Q: What does DFT (r2SCAN) give for InGa6P7 in R3m?
A: The unit cell volume (hexagonal axes, Z = 3) is 882.3 Å³.

Q: What does r2SCAN+rVV10 give for Ga₂Cu₃La₅Si₃BrF in R3m?
A: The unit cell volume (hexagonal axes, Z = 3) is 1015 Å³.

Task: estimate the SevenNet-0 (machine-learned potential) result for Nb₃Mn₈Al intermetallic in P3m1.
Answer: cell volume 156.0 Å³ and number of atoms in the cell 12

Task: estimate the MACE-MPA-0 (machine-learned potential) result for MgAs2S6 in C2/m.
Answer: volume of the unit cell 419.8 Å³ and number of atoms in the cell 18

Q: What does DFT (r2SCAN) give for Zr₆FeSb₂ (zirconium iron antimonide) in P6̄2m?
A: The conventional cell volume is 193.5 Å³ and the number of formula units Z is 1.

Q: What does PET-OMat-S (machine-learned potential) give for Ag₂Au₂ZrScMg₂ in P4̄m2?
A: The cell volume V is 152.3 Å³, the number of atoms in the cell is 8 and the volume per atom is 19.04 Å³.

Q: What does PET-MAD-S 1.6 (machine-learned potential) give for Sc₄CdP₄Se in R3m?
A: The unit cell volume (hexagonal axes) is 793.5 Å³ and the number of atoms in the cell is 30.

Q: What does PET-OMAD-S (machine-learned potential) give for Sc₈RuCu₂ intermetallic in C2/m?
A: The conventional cell volume is 429.7 Å³ and the number of formula units Z is 2.

Task: estimate the r2SCAN+D3(BJ) result for MgYPdGa in F-43m.
Answer: conventional cell volume 305.5 Å³ and number of formula units Z 4

Q: What does PET-OMat-S (machine-learned potential) give for Fe3NiN4 in P-43m?
A: The unit cell volume is 76.73 Å³, the number of formula units Z is 1 and the volume per atom is 9.591 Å³.

Task: estimate the DFT (r2SCAN) result for MgCu₂ intermetallic in P6/mmm.
Answer: unit cell volume 42.18 Å³ and number of atoms in the cell 3

Task: estimate the DFT (r2SCAN) result for V5Ge2B in I4/mcm.
Answer: unit cell volume 396.8 Å³ and number of atoms in the cell 32